Simulation summary

formula; space group; method; ωp [eV]; rms Fermi velocity ⟨v_F²⟩^(1/2) [×10⁵ m/s]; figure of merit ρ0λ [×10⁻¹⁶ Ω m²]; plasma frequency along the direction where it is lowest [eV]; plasma frequency along the direction where it is highest [eV]; resistivity × MFP along the best axis [×10⁻¹⁶ Ω m²]
VMn2Si6; C222, no. 21; r2SCAN; 0.78; 1.92; 161; 0.60; 0.96; 117
Y3AlC3; Pmma, no. 51; r2SCAN+rVV10; 3.28; 5.07; 24.5; 2.33; 3.78; 19.4
TiPt12Zn3; P4/mmm, no. 123; r2SCAN; 4.46; 3.84; 10.4; 3.46; 4.88; 8.82
Nd3Au6Sn5; Pmmn, no. 59; r2SCAN; 3.30; 5.27; 25.5; 2.31; 4.30; 16.0
Ba2Au5Bi3; Ibam, no. 72; r2SCAN+rVV10; 2.50; 4.69; 39.8; 1.68; 2.89; 29.2
double perovskite Ca2MnReO6; -; r2SCAN+U; 0.30; 0.91; 552; 0.24; 0.36; 424
Sc3Al; P63/mmc, no. 194; r2SCAN; 2.51; 2.44; 20.2; 2.28; 2.62; 18.5
Sc2Zn5Sn; Cmcm, no. 63; r2SCAN; 3.27; 4.53; 22.8; 1.93; 4.47; 13.0
V8Mn2Fe; C2/m, no. 12; r2SCAN; 4.33; 4.10; 12.0; 4.15; 4.51; 11.1
Li2PtGa2; R-3m, no. 166; r2SCAN; 7.13; 10.6; 10.5; 5.60; 7.78; 8.90
LaAu5Ga2Sn; P4/mmm, no. 123; r2SCAN; 5.28; 7.49; 14.1; 4.73; 5.54; 13.3
YRh2Bi2; Pmmn; r2SCAN; 3.71; 4.80; 18.8; 2.36; 4.50; 13.0